Calculated properties

With PET-OMat-S (machine-learned potential), we obtain for InAlN<sub>2</sub> (space group P-6m2) a unit cell volume (4 atoms) of 51.65 Å³.
Calculations on AuMn₃N (space group Pm3̄m) with HSE06 (remark: not the ground state) yield a unit-cell volume (5 atoms) of 67.03 Å³ and a volume per atom of 13.41 Å³.
Calculations on Hf2AlC MAX phase (space group P63/mmc) with r2SCAN yield a cell volume V of 132.2 Å³ and a number of atoms in the cell of 8.
With EAM (force field), we obtain for TaPt<sub>2</sub>Ni (space group I4/mmm) (remark: doubtful: it relaxed to a cell whose proportions differ from the given one's by over 8%) a conventional cell volume (Z = 2) of 115.5 Å³.
With LDA, we obtain for Ba<sub>3</sub>Mg<sub>5</sub>Ge<sub>4</sub> (space group P-43m) a cell volume (Z = 1) of 339.9 Å³.
Calculations on Li<sub>6</sub>Cl<sub>2</sub>IBr<sub>3</sub> (space group P1) with PET-OMAD-S (machine-learned potential) yield a conventional cell volume (Z = 1) of 287.6 Å³.
Calculations on RbKMnF5 (space group C2/m) with PBE+U yield a unit cell volume of 543.4 Å³ and a number of formula units Z of 4.
Calculations on LaWO<sub>4</sub> (space group Cmmm) with HSE06 yield a cell volume of 172.1 Å³ and a number of atoms in the cell of 12.
With PBEsol, we obtain for CsPbBrCl<sub>2</sub> perovskite (space group P4/mmm) a cell volume V (5 atoms) of 185.6 Å³.
With r2SCAN, we obtain for LaY<sub>2</sub>AlN (space group P4/mmm) a unit cell volume of 117.0 Å³, a number of atoms in the cell of 5 and a volume per atom of 23.40 Å³.
With r2SCAN, we obtain for Pb<sub>2</sub>Cd<sub>2</sub>SnSe<sub>5</sub> (space group P-1) a conventional cell volume (20 atoms) of 528.9 Å³.
Calculations on Mg<sub>6</sub>As<sub>2</sub>BiSb (space group Ama2) with SevenNet-l3i5 (machine-learned potential) yield a cell volume (Z = 4) of 1099 Å³ and a volume per atom of 27.47 Å³.